Computed values

formula  symmetry  functional  result  expt.
Hf3Co2Ru  #123  r2SCAN+SOC  magnetocrystalline anisotropy K 0.98 MJ/m³; magnetocrystalline energy 0.30 meV per magnetic atom; magnetocrystalline anisotropy field μ₀H_A 10 T; magnetic hardness parameter κ 4.65; upper limit of the energy product 11 kJ/m³; spin-only saturation magnetization μ₀M_s 0.24 T  -
Fe3Al  #71  r2SCAN+SOC  magnetocrystalline anisotropy K 1.20 MJ/m³; magnetocrystalline energy 0.12 meV per magnetic atom; magnetocrystalline anisotropy field μ₀H_A 1.7 T; magnetic hardness parameter κ 0.69; upper limit of the energy product 627 kJ/m³; spin-only saturation magnetization μ₀M_s 1.78 T  Fe3Al (D03, Fm-3m): magnetic anisotropy constant -0.008 MJ/m³ (300 K, ordered); Fe3Al (Fm-3m): saturation magnetisation 1.1 T (293 K)
MnFe3Rh4  #123  r2SCAN+SOC  magnetocrystalline anisotropy K 0.13 MJ/m³; magnetocrystalline energy 0.022 meV per magnetic atom; magnetic hardness parameter κ 0.20; upper limit of the energy product 234 kJ/m³; spin-only saturation magnetization μ₀M_s 1.96 T  -